First-principles data

Compound	Symmetry	Method	Lightness (L*)	CIELAB a* (+ red, − green)	b*	CIELAB chroma C*
Sr-Ca-Ga compound SrCaGa3	Cmcm	DFT (r2SCAN)	76	1	11	11
BaScSi (barium scandium silicide)	P4/nmm	DFT (r2SCAN)	72	-1	2	2
La6CP2S3	C2/m	r2SCAN+rVV10	55	-5	-5	7
Ca-Au-Zn-Al compound CaAuZnAl2	Imm2	DFT (r2SCAN)	82	2	6	6
Ta-V-Ir compound Ta3VIr4	P2/m	DFT (r2SCAN)	77	-1	-5	5
TaRhB	Cmcm	DFT (r2SCAN)	80	-1	5	5
ThRh4B4 (thorium rhodium boride)	P4_2/nmc	DFT (r2SCAN)	75	0.00	1	1
CuGa5O8 (copper gallium oxide)	F-43m	DFT (r2SCAN)	38	-1	-4	4
V3Fe2	P4/mmm	DFT (r2SCAN)	77	3	-1	3
PtSi	P63/mmc	DFT (r2SCAN)	76	-2	-1	2
MgSc2S3	P-3m1	DFT (r2SCAN)	73	-6	32	32
La-Th-Bi compound LaTh3Bi4	Cmmm	r2SCAN+rVV10	66	-2	-7	8
TlV2O6 (thallium vanadium oxide)	C2/m	DFT (r2SCAN)	51	-8	-3	8
Zr5Ge2Si2	Cmce	DFT (r2SCAN)	74	1	2	2
Rh-Ga compound Rh6Ga5	Immm	DFT (r2SCAN)	75	2	2	3
Sr-Ag-Al compound SrAg5Al2	Immm	DFT (r2SCAN)	92	-1	8	8
hR24-WB3	-	DFT (r2SCAN)	70	2	-3	4
Hf5NiSb3	P63/mcm	DFT (r2SCAN)	77	-1	5	5
Li2HfPd2	I4/mmm	DFT (r2SCAN)	77	0.00	19	19
Mg-Ga-Al compound Mg6Ga2Al	C2/m	DFT (r2SCAN)	94	0.00	-1	1
Y-Mg-Cu compound Y4Mg3Cu2	C2/m	DFT (r2SCAN)	78	1	7	7
Ba-Ca-Rh compound BaCaRh4	F-43m	DFT (r2SCAN)	85	-3	20	20
Ba-Rh-Pt compound Ba2RhPt	R3m	r2SCAN+rVV10	71	0.00	0.00	0.00
Pr-Ag-Sn compound Pr3Ag4Sn4	Immm	DFT (r2SCAN)	75	0.00	-3	3
Pt-Ga-Sn compound Pt12GaSn3	P4/mmm	DFT (r2SCAN)	83	-1	2	2
ScZr4Te8	R-3m	r2SCAN+rVV10	61	9	6	11
Ca-Sc-Zn compound Ca5ScZn6	Cmmm	DFT (r2SCAN)	76	1	-3	3
HfRh5Ge (hafnium rhodium germanide)	P4/mmm	DFT (r2SCAN)	77	2	-7	7
HfTaSn	I4/mmm	DFT (r2SCAN)	76	2	1	2
Sr-Mg-Sn compound SrMg2Sn2	P2_1/m	DFT (r2SCAN)	76	-1	-7	7
Ti-Pt-Ga compound TiPt12Ga3	P4/mmm	DFT (r2SCAN)	83	-2	0.00	2
Ca2TiIr4Ge3 (calcium titanium iridium germanide)	P-4m2	DFT (r2SCAN)	73	8	-1	8